First-principles data

DFT (PBEsol) predicts that MgY₂O₄ (I4/mmm) has a unit cell volume of 165.0 Å³ and a number of atoms in the cell of 14.

r2SCAN+U gives Sr2FeHfO6 (R-3) a unit cell volume (hexagonal axes, 60 atoms) of 755.4 Å³.

r2SCAN meta-GGA gives TaNbSi (Fmmm) a unit cell volume (24 atoms) of 387.7 Å³ and a volume per atom of 16.15 Å³.

MACE-MPA-0 (machine-learned potential) predicts that Co₃Pt₆Ni₂Pd (P1̄) has a unit cell volume of 168.3 Å³ and a number of formula units Z of 1.

r2SCAN+rVV10 predicts that Cu₂In₂Te₃I₂ (C2) has a unit cell volume of 578.5 Å³ and a number of formula units Z of 2.

HSE06 hybrid DFT predicts that LuMoO₄ (P1̄) has a unit cell volume (12 atoms) of 151.8 Å³ and a volume per atom of 12.65 Å³.

r2SCAN+rVV10 gives NbAsS₅ (P1̄) a unit cell volume (Z = 4) of 610.1 Å³ and a volume per atom of 21.79 Å³.

DFT (PBEsol) predicts that HfCuGa (P63/mmc) has a unit cell volume of 94.15 Å³ and a number of formula units Z of 2.

SevenNet-l3i5 (machine-learned potential) gives CdZn₂O₃ (Imm2) a unit cell volume (Z = 2) of 165.4 Å³.

r2SCAN+rVV10 predicts that AgCd₂InS₄ (Pmn2₁) has a unit cell volume of 394.7 Å³, a number of atoms in the cell of 16 and a volume per atom of 24.67 Å³.

MACE-MPA-0 (machine-learned potential) gives PbMgSSe (P4/mmm) a unit cell volume of 99.27 Å³ and a number of atoms in the cell of 4.

r2SCAN meta-GGA gives Zr2VSi2 (P4/mbm) a unit cell volume (10 atoms) of 169.4 Å³.